compound, space group, theory, result
Yb3Rh4Ge13, Pm-3n, DFT-r2SCAN, distance to the convex hull 64 meV atom⁻¹; cohesive energy per atom 4.39 eV per atom; Fermi-level density of states 0.54 per eV per atom; Sommerfeld constant without mass enhancement 25.6 mJ/(mol K²); mass density 8.66 g/cm3; SOC-corrected formation energy -0.482 eV per atom
La₂TaS₆, P2₁/c, DFT-r2SCAN, distance to the convex hull 78 meV atom⁻¹; cohesive energy per atom 5.48 eV per atom; Fermi-level density of states 0.48 per eV per atom; Sommerfeld constant without mass enhancement 10.17 mJ/(mol K²); mass density 5.13 g/cm3; SOC-corrected formation energy -1.756 eV per atom
SrAgAlGe₂, I4̄m2, DFT-r2SCAN, distance to the convex hull 67 meV atom⁻¹; cohesive energy per atom 3.56 eV per atom; Fermi-level density of states 0.39 per eV per atom; Sommerfeld constant without mass enhancement 4.55 mJ/(mol K²); mass density 5.72 g/cm3
Mg17In12, I-43m, DFT-r2SCAN, distance to the convex hull 47 meV atom⁻¹; cohesive energy per atom 2.08 eV per atom; Fermi-level density of states 0.37 per eV per atom; Sommerfeld constant without mass enhancement 25.2 mJ/(mol K²); mass density 4.43 g/cm3
ScCuAl₅, P4/mmm, DFT-r2SCAN, distance to the convex hull 54 meV atom⁻¹; cohesive energy per atom 4.01 eV per atom; Fermi-level density of states 0.28 per eV per atom; Sommerfeld constant without mass enhancement 4.55 mJ/(mol K²); mass density 3.49 g/cm3
Pt8Ga2As, P4/mmm, DFT-r2SCAN, distance to the convex hull 21 meV atom⁻¹; cohesive energy per atom 5.32 eV per atom; Fermi-level density of states 0.48 per eV per atom; Sommerfeld constant without mass enhancement 12.3 mJ/(mol K²); mass density 17.34 g/cm3; SOC-corrected formation energy -0.374 eV per atom
BaSrCu₂P₂, P3̄m1, DFT-r2SCAN, distance to the convex hull 2 meV atom⁻¹; cohesive energy per atom 3.99 eV per atom; Fermi-level density of states 0.12 per eV per atom; Sommerfeld constant without mass enhancement 1.68 mJ/(mol K²); mass density 5.21 g/cm3
Ga₅Al₂, C2/c, DFT-r2SCAN, distance to the convex hull 112 meV atom⁻¹; cohesive energy per atom 2.94 eV per atom; Fermi-level density of states 0.35 per eV per atom; Sommerfeld constant without mass enhancement 5.74 mJ/(mol K²); mass density 5.34 g/cm3